DFT results

Ag4 Ba3 Sn4 [Immm] | r2SCAN | Ba 5d partial density of states at the Fermi level per eV per Ba atom: 0.49 | Ag 4d partial density of states at the Fermi level per eV per Ag atom: 0.076 | Sn 5s partial density of states at the Fermi level per eV per Sn atom: 0.026 | Sn 5p partial density of states at the Fermi level per eV per Sn atom: 0.73
Ag2 Cu1 I3 [Cmc2_1] | r²SCAN+rVV10 | occupation n_4d per Ag atom: 9.9 | occupied Ag 4d band centre relative to the VBM: -3.63 eV | occupation n_3d per Cu atom: 9.9 | occupied Cu 3d band centre relative to the VBM: -1.34 eV | occupation n_5p per I atom: 5.4 | occupied I 5p band centre relative to the VBM: -3.36 eV
melt-quenched amorphous As0.25Se0.7S0.05 | r²SCAN+rVV10 (remark: a learned potential made the glass) | mass density (ρ): 4.23 g/cm^3
h-magnesia [P6_3/mmc] | HSE06 | calculated energy gap: 5.05 eV [observed: MgO (Fm-3m): band gap = 7.6 eV]
Cu2 Fe3 O8 Se2 Sr4 [I4/mmm] | r2SCAN | Sr-projected mean phonon frequency: 131 cm⁻¹ | Cu-projected mean phonon frequency: 111 cm⁻¹ | Fe-projected mean phonon frequency: 258 cm⁻¹ | O-projected mean phonon frequency: 365 cm⁻¹ | Se-projected mean phonon frequency: 142 cm⁻¹
At1 H4 N1 [P-43m], O_N defect, substitution level 1/8 | SOGGA (remark: doubtful) | total spin moment per cell: 0.405 Bohr magnetons | highest spin moment of any atom: 0.025 Bohr magnetons
amorphous La51Zr42Ge7 oxide | r²SCAN+rVV10 (remark: a learned potential made the glass) | κ_min (Cahill-Pohl, 300 K): 0.83 W/m-K | glass-limit thermal conductivity from Cahill's formula for T ≫ Θ_D: 0.91 W/m-K | longitudinal wave velocity: 4.87 km/s | transverse sound velocity: 2.51 km/s
Mn2 Ru1 V3 [P4/mmm] | r2SCAN | absolute value of the nuclear quadrupole coupling constant of ruthenium: 25.9 MHz | highest NQR transition frequency for Ru: 7.76 MHz
C4H20B20Te4 [P-1] | r²SCAN+rVV10 | elastic constant C45: -3.9 GPa | elastic constant C46: -2.0 GPa | elastic constant C56: 0.3 GPa
Ba1 Pt2 Sr2 [P4/mbm] | r2SCAN | ⟨ε_2^inter⟩ (800–2500 nm): 22
GeSi5C2 [Amm2], at 3 GPa | PBEsol | average DOS within approximately ±0.2 eV of the Fermi level: 0.158 states/eV per atom
La2Ag3InAl4 [P-4m2] | r2SCAN | electronic density of states at the Fermi level N(E_F): 0.38 per eV per atom
rhombohedral antimony(III) selenide [R-3m] | r²SCAN+rVV10 | nearest-neighbour Sb–Se distance: 2.79 Å
BaNi2(PO4)2 [R-3] | r²SCAN+U | elastic constant C15: 2.4 GPa
bismuth triselenide [C2/m] | HSE06 | calculated energy gap: 0.85 eV [observed: Bi2Se3 (tetradymite type, R-3m): band gap = 0.28 eV]
Cm6ReO12 [R-3] | r²SCAN shifted to the HSE06 gap | calculated absorption onset energy minus bandgap: 0.05 eV | direct absorption edge (α = 10 μm⁻¹): 3.05 eV | α at 589 nm (direct transitions only): 0.00 per μm | ideal solar cell efficiency η (thickness L = 0.5 μm, direct absorption): 17.5 %